Hg2OI in C2/c
functional: r²SCAN+rVV10
shear modulus G: 9.1 GPa
Young modulus: 25.5 GPa
Poisson ratio (ν): 0.40
theoretical density: 8.98 g/cm^3
bulk modulus: 34.2 GPa
universal anisotropy index (5G_V/GR + KV/KR − 6): 3.1

SrNi2Fe(PO4)3 in Imma
functional: r²SCAN+U
shear modulus G: 65.2 GPa
Young modulus: 166 GPa
Poisson ratio (ν): 0.27
theoretical density: 4.06 g/cm^3
bulk modulus: 121 GPa
universal anisotropy index (5G_V/GR + KV/KR − 6): 0.13

Ni2Fe3V(PO4)6 in R3
functional: r²SCAN+U
shear modulus G: 61.0 GPa
Young modulus: 161 GPa
Poisson ratio (ν): 0.31
theoretical density: 3.53 g/cm^3
bulk modulus: 143 GPa
universal anisotropy index (5G_V/GR + KV/KR − 6): 0.12

orthorhombic La3ZnO in Imma
functional: r2SCAN
shear modulus G: 24 GPa
Young modulus: 65 GPa